Calculated properties

compound; space group; theory; result
Rb3Pr2PmS6; C2/m; r²SCAN+rVV10; "closest Pm–S contact distance 2.85 angstrom; closest Pr–S contact distance 2.88 angstrom; closest Rb–S contact distance 3.32 angstrom"
tetragonal Sc2MgIr4Al; P4/mmm; r²SCAN; "mean atoms-in-molecules (AIM) charge on Sc 1.62 e; mean atoms-in-molecules (AIM) charge on Mg 1.62 e; mean atoms-in-molecules (AIM) charge on Ir -1.73 e; mean atoms-in-molecules (AIM) charge on Al 2.07 e"